Calculated properties

cubic zirconium nitride, (110) surface plane, top layer ZrN, then ZrN
functional: r²SCAN
surface energy: 2.81 J/m²

PrRhC₂ in Amm2
functional: r²SCAN
shear modulus: 73.9 GPa
Young's modulus: 191 GPa
Poisson ratio: 0.29
density: 7.57 g/cm³
hydrostatic bulk modulus: 143 GPa
universal anisotropy index: 0.44